First-principles data

ZnO2F2 (No. 13) by r2SCAN+rVV10 => quadrupole coupling size (O) 8.83 MHz, highest NQR line (O) 2.65 MHz, field gradient Vzz (F) -4.45 ×10²¹ V/m², field gradient's asymmetry (F) 0.02
CuLa2Ca (No. 166) by r2SCAN meta-GGA (remark: without LO-TO splitting) => top optical phonon 137 cm-1
pyrite-type zinc diselenide, conduction-band electrons by r2SCAN + SOC (remark: The undoped crystal's own electrons and holes change the coefficient by 10 μV/K or more up to 10¹⁸ per cm³ at 900 K, and the second set's often at heavier doping and lower temperature too. Those values hang on the gap, and on giving electrons and holes the same relaxation time. r2SCAN usually makes a gap too narrow. HSE06 gives these bands a gap of 1.64 eV) => Seebeck coefficient at 600 K (doping 1e+18 per cm³) -668 μV/K, Seebeck coefficient at 600 K (doping 1e+19 per cm³) -470 μV/K, Seebeck coefficient at 600 K (doping 1e+20 per cm³) -275 μV/K, Seebeck coefficient at 600 K (doping 1e+21 per cm³) -107 μV/K
lanthanum fluoride (LaF3) (No. 165), (0001) face, terminated by 3 F over F, from the bulk band edges by HSE06 hybrid DFT => surface electron affinity 0.5 eV
In5Ir2Ba (1 0 0) (No. 71), 8.7 Å thin film by HSE06 hybrid DFT => work function 3.9 eV
Cu2B2SeS3 (No. 5), S-on-B antisite (S_B) by HSE06 hybrid DFT => transition level above valence band (-2/-3) 2.04 eV, transition level below conduction band (-2/-3) 0.53 eV
ZnCdMg6O8 (No. 65), neutral missing O atom (v_O) (next to 5 Mg and 1 Zn), supercell of 32 atoms by r2SCAN+rVV10 => calculated widest gap near the Fermi level 2.005 eV, calculated gap between filled and empty levels 2.005 eV
BeZnTe2 (Pmc21), neutral Kr interstitial, 32-atom cell, from the pure elements by HSE06 hybrid DFT => defect formation energy 4.0 eV
calcium thiogallate (CaGa2S4) (No. 70), Ca-site Li (Li_Ca), crystallographic site 8b, atomic coordinates (0.12, 0.12, 0.62) by r2SCAN with HSE06 band edges (remark: further charges may be stable) => transition level above valence band (0/-1) 0.58 eV, transition level below conduction band (0/-1) 3.37 eV
Co2Cu2Ru3 (No. 12) by DFT (PBEsol) => density 10.76 g/cm³, mean distance to the nearest neighbour 2.503 Å, lattice constant a 11.02 Å, lattice constant b 2.588 Å, lattice constant c 6.370 Å, β of the conventional cell 111.3 °
Zn4Pd2Pt3 (11-20) (No. 164), 8.5 Å thin film by r2SCAN+rVV10+SOC (remark: doubtful: it includes the strain energy of another functional's geometry) => surface energy 1.8 J/m2
CoFe2 (1 1 0) (No. 139), 4.0 Å thin film by LDA+SOC (remark: doubtful: it includes the strain energy of another functional's geometry) => surface energy 2.8 J/m2
HfBa2As3 (No. 63) by r2SCAN+rVV10 => interband ε2 (3 eV) 8.9, interband ε2 (5 eV) 8.5
In3Sr (10-10) (No. 194), terminated by 2 In over In by r2SCAN meta-GGA => surface energy 0.6 J/m2
Cu2ZnSnS4 (I-42m), Fe substituting for Zn, 1 in 4 by DFT (PBEsol) => substitution energy 1.0 eV
CrV2O2F4 (Pmn21) by r2SCAN+U => energy of formation -2.8 eV/atom
VBa2OF6 (No. 9) by r2SCAN+U and HSE06 (remark: signs depend on the cell's orientation) => piezoelectric stress coefficient (e31) 0.11 C/m², piezoelectric stress coefficient (e32) -0.06 C/m², piezoelectric stress coefficient (e33) 0.53 C/m², piezoelectric stress coefficient (e35) -0.30 C/m²
AgInSeS (I212121) by r2SCAN+rVV10 => isochoric specific heat at 298 K 0.282 J/(g K)
NbRbH2Cl8 (No. 2) by r2SCAN+rVV10 => hole mass (at 20° from [110]) 2.4 m_e, hole mass (at 23° from [1−10]) 6.2 m_e, hole mass (at 20° from [101]) 26 m_e
Ga9Co3Ho2 (No. 63) by r2SCAN meta-GGA => electrons per atom (filled shells, Ho 5d) 2.4, band centre from the Fermi level (filled shells, Ho 5d) -2.83 eV, electrons per atom (filled shells, Co 3d) 8.0, band centre from the Fermi level (filled shells, Co 3d) -1.46 eV, electrons per atom (filled shells, Ga 4s) 1.0, band centre from the Fermi level (filled shells, Ga 4s) -6.67 eV
Co5PdTe12 (C2/m) by r2SCAN+rVV10 => energy of formation -0.2 eV/atom
Fe3Pt4Ni2 (C2/m), (001) surface, 7.6 Å film by HSE12s => density of states within about 0.2 eV of the Fermi level 0.335 states/eV per atom, spin polarisation near the Fermi level -32.44 %, largest spin moment on one atom 3.761 μB
Ti3Zn2Ga (P-3m1) by r2SCAN+SOC => energy of formation -0.3 eV/atom
Ba2CuAuO4 (P4/mmm) by r2SCAN meta-GGA => nearest neighbours (Cu–O) 1.91 Å, nearest neighbours (Au–O) 1.97 Å, nearest neighbours (Ba–O) 2.77 Å
amorphous O0.6667Zr0.3333, Zr-site Se (Se_Zr), mean value for the sites sampled by HSE06 hybrid DFT (remark: this method missed its lab check; a learned potential made the glass) => vertical level above valence band (charge -1 to 0) 1.23 eV, vertical level below conduction band (charge -1 to 0) 3.98 eV
Ga6Fe6Hf (No. 71), elements: metals by r2SCAN meta-GGA => energy of the cheapest swap of two unlike atoms 0.85 eV
manganese(III) phosphate (MnPO4) (No. 2) by r2SCAN+U => elastic constant (C24) 0.6 GPa, elastic constant (C25) 0.4 GPa, elastic constant (C26) -51.0 GPa, elastic constant (C34) 17.0 GPa, elastic constant (C35) 22.6 GPa, elastic constant (C36) -28.7 GPa
LiGe2VO6 (P21/c) by r2SCAN+U => distance to the next valence band of its spin 0.00 eV
SnTe3 (No. 63) by r2SCAN+rVV10 => energy of formation -0.1 eV/atom
rhombohedral SrCN2(01-12)/tetragonal BaTiO3(110) heterojunction by r2SCAN+rVV10 with HSE06 band edges => valence offset (film less substrate) 0.641 eV, conduction offset (film less substrate) 1.76 eV
Ti2PbO6 (No. 12) by r2SCAN + SOC (remark: The undoped crystal's own electrons and holes change the coefficient by 10 μV/K or more up to 10¹⁸ per cm³ at 900 K, and the second set's often at heavier doping and lower temperature too. Those values hang on the gap, and on giving electrons and holes the same relaxation time. r2SCAN usually makes a gap too narrow. HSE06 gives these bands a gap of 2.24 eV) => undoped conductivity over relaxation time (900 K) 0.0023 ×10¹⁸ per Ω m s
AlGaB2N4 (No. 6) by DFT (PBEsol) => bulk modulus 264 GPa